Simulation summary

r2SCAN predicts that Sr4Rh (space group Cmce) has a plasma energy of 2.6 eV, a root mean square Fermi speed of 0.41 ×10⁶ m/s, a states of both spins at Fermi level of 0.68 per eV per atom, an electron phonon coupling lambda of 0.12, a transport electron phonon coupling of 0.12 and a phonon energy below which half of the transport coupling lies of 8.4 meV.
PBEsol+SOC predicts that tetragonal BiIn₃Te₂ (space group I4/mmm, no. 139) has a plasma energy (a) of 6.0 eV and a plasma energy (c) of 4.3 eV.